Calculated properties

TPSS run on tetragonal Mo₃TaTi₂ [P4/mmm, #123] finished: unit cell volume (Z = 1) = 95.97 Å³
r²SCAN run on cubic InPdRhY [F4̄3m, #216] finished: unit cell volume = 298.0 Å³, number of formula units Z = 4